Simulation summary

r2SCAN+rVV10 predicts that Nb2MoSe2S4 (Cm) has a V$_{zz}$(Mo) of -7.12 ×10²¹ V/m², a η$_{Q}$(Mo) of 0.01, an unsigned quadrupole coupling constant (QCC) of Mo of 3.78 MHz and a highest zero-field quadrupole resonance frequency of the Mo nuclei of 1.14 MHz.
DFT (r2SCAN) gives SmBi2O4Cl (P4/mmm) a one-dimensional rms displacement of Sm atoms at 298 K of 0.076 Å, a one-dimensional rms displacement of Bi atoms at 298 K of 0.077 Å, a one-dimensional rms displacement of O atoms at 298 K of 0.085 Å and a one-dimensional rms displacement of Cl atoms at 298 K of 0.137 Å.
Experimentally, ClCs (Pm-3m) has a static permittivity of 7.2 (infrared reflectivity oscillator fit). RPBE gives B2 ClCs an ε$_{s}$ of 17.7.
DFT (r2SCAN) predicts that IrRu$_{3}$Si$_{4}$ (R3, #146) has an average volume per atom of 13.2 Å³/atom.
r2SCAN+rVV10 predicts that InBi(001) on a Ti$_{2}$AlN(0001) substrate has a work of separation per unit area of 2.64 J/m^2, a closest atomic contact across the interface of 2.79 Å and a contact potential difference of -0.45 eV.
HSE06 + SOC gives Bi2OSe2 (P4/nmm) a valence-band density-of-states effective mass of 1.1 m0 and a VB effective density of states at 300 K of 3e+19 per cm³.
r2SCAN+rVV10 predicts that a nanosheet of GeSe$_{3}$Ti (R$\bar{3}$, #148) (1 layer) (remark: doubtful: the cells may differ in a second way, such as a distortion that only some of them made, so their differences needn't come from the stated change) has an energy of cleavage of 0.33 J/m^2.
r2SCAN + SOC predicts that electrons in NaGaCl4 (P212121) has a (PF/τ)_max (300 K) of 3.0 ×10¹⁰ W/(m K² s), a (PF/τ)_max (600 K) of 7.7 ×10¹⁰ W/(m K² s) and a (PF/τ)_max (900 K) of 12 ×10¹⁰ W/(m K² s).